Computed values

HSE06 + SOC predicts that p-type carriers in Ba4Bi2O (barium bismuth oxide) (space group I4mm) has a maximum PF/τ at 300 K of 3.5 ×10¹⁰ W/(m K² s), a maximum PF/τ at 600 K of 7.9 ×10¹⁰ W/(m K² s) and a maximum PF/τ at 900 K of 12 ×10¹⁰ W/(m K² s).
r2SCAN + SOC gives electron carriers in ordered Mg0.25Hg0.75Se (space group I-42m) (remark: The undoped crystal's own electrons and holes change the coefficient by 10 μV/K or more up to 10¹⁸ per cm³ at 600 K and up to 10¹⁸ at 900 K, and the second set's often at heavier doping and lower temperature too. Those values hang on the gap, and on giving electrons and holes the same relaxation time. r2SCAN usually makes a gap too narrow. HSE06 gives these bands a gap of 0.69 eV) a maximum PF/τ at 300 K of 0.73 ×10¹⁰ W/(m K² s), a maximum PF/τ at 600 K of 2.2 ×10¹⁰ W/(m K² s) and a maximum PF/τ at 900 K of 4.3 ×10¹⁰ W/(m K² s).